At the DFT-r2SCAN level, AlSiP in P3m1, no. 156 shows an isochoric specific heat at 298 K of 0.705 J/(g K). At the DFT-r2SCAN level, Sc5CuSe8 in F-43m, no. 216 shows an isochoric specific heat at 298 K of 0.358 J/(g K). At the DFT-r2SCAN level, Hg2CuBS4 in I-4, no. 82 shows an isochoric specific heat at 298 K of 0.287 J/(g K). According to DFT-r2SCAN, InPdF6 in P-1, no. 2 has an isochoric specific heat at 298 K of 0.503 J/(g K). According to r2SCAN+rVV10, scandium chloride (ScCl3) in R-3, no. 148 has an isochoric specific heat at 298 K of 0.606 J/(g K). At the r2SCAN+rVV10 level, KPb2C2O6F in P6_3/mmc, no. 194 shows an isochoric specific heat at 298 K of 0.359 J/(g K). According to r2SCAN+rVV10, Bi2SrTe4 in R-3m, no. 166 has an isochoric specific heat at 298 K of 0.169 J/(g K). According to DFT-r2SCAN, Mg30CuCaO32 in P4/mmm, no. 123 has an isochoric specific heat at 298 K of 0.882 J/(g K). At the r2SCAN+rVV10 level, BiI2Br in C2/m, no. 12 shows an isochoric specific heat at 298 K of 0.181 J/(g K). According to DFT-r2SCAN, Ba2ZnN2 in I4/mmm has an isochoric specific heat at 298 K of 0.301 J/(g K). According to DFT-r2SCAN, Al3O3N in Pnma, no. 62 has an isochoric specific heat at 298 K of 0.770 J/(g K). At the r2SCAN+U level, MgNiO2 in R-3m shows an isochoric specific heat at 298 K of 0.667 J/(g K).